DFT results

[r²SCAN] IrFe5 (No. 65), (010) face, 4.3 Å slab: γ_surf = 2.66 J/m²